First-principles data

* CdPo (cadmium polonide) in F-43m: the study of doping limits (r²SCAN, against HSE06's band edges) n-type doping limit below the conduction-band bottom -1.20 eV, p-type doping limit above the valence-band top -0.12 eV
* Ti2SnO6 in Pnnm: the study of doping limits (r²SCAN, against HSE06's band edges) n-type doping limit below the conduction-band bottom 0.03 eV